Computed values

Compound  Symmetry  experiment  Method  Remark  Result
Fr$_{2}$RbCmCl$_{6}$  Fm$\bar{3}$m, No. 225  -  HSE06  -  calculated lowest direct bandgap 5.70 eV; calculated energy gap including spin-orbit interaction 5.16 eV
Na3Cd2TcO6  C2/m  -  HSE06  -  calculated lowest direct bandgap 1.71 eV
Sn$_{2}$GaRbF$_{8}$  P$\bar{1}$, No. 2  -  HSE06  -  calculated lowest direct bandgap 4.45 eV; calculated energy gap including spin-orbit interaction 4.38 eV; calculated E$_{g}$^dir (with SOC) 4.44 eV
TiCrO$_{4}$  P2/c, No. 13  -  HSE06  -  calculated lowest direct bandgap 1.76 eV
Pm$_{2}$O$_{5}$C  Cmcm, No. 63  -  r2SCAN  4f levels left out  calculated lowest direct bandgap 4.49 eV
NbPaK$_{2}$O$_{6}$  P4mm, No. 99  -  HSE06  -  calculated lowest direct bandgap 4.37 eV; calculated energy gap including spin-orbit interaction 4.24 eV; calculated E$_{g}$^dir (with SOC) 4.37 eV
rutile titanium dioxide  -  smallest direct gap = 3.2 eV (rutile)  HSEsol  -  calculated lowest direct bandgap 3.43 eV
LaLi$_{2}$AtO$_{6}$  R$\bar{3}$, No. 148  -  HSE06  -  calculated lowest direct bandgap 3.24 eV; calculated energy gap including spin-orbit interaction 3.10 eV; calculated E$_{g}$^dir (with SOC) 3.30 eV